Calculated properties

Crystal & Symmetry & Functional & Splitting between the lowest and next conduction bands at the conduction band minimum [eV] & Smallest separation ΔE$_{min}$ to the next band for near-edge hole states [eV] & Hole effective mass in the lightest direction [m0] & Hole effective mass in the heaviest direction [m0] & Magnitude of the exchange splitting of the valence band edge [eV] & Splitting between the top two valence bands at the VBM [eV] \\
\hline
Li$_{6}$MgTe$_{4}$ & R$\bar{3}$m, no. 166 & r2SCAN+rVV10 & 0.50 & 0.03 & 0.29 & 1.97 & 0.00 & 0.12 \\